We ran r2SCAN meta-GGA on MoN2 in P-6m2 and found that its volume of the conventional unit cell (3 atoms) is 28.35 Å³ and its volume per atom is 9.450 Å³.
We ran PET-OMat-S (machine-learned potential) on K2RuClBr5 in I4mm and found that its cell volume (18 atoms) is 569.2 Å³.
We ran HSEsol on CaY2Se4 in P2/m and found that its unit cell volume is 193.0 Å³ and its number of formula units Z is 1.
When sellaite (magnesium difluoride) is calculated with DFT (PBEsol), the volume of the conventional unit cell is 65.88 Å³ and the number of formula units Z is 2.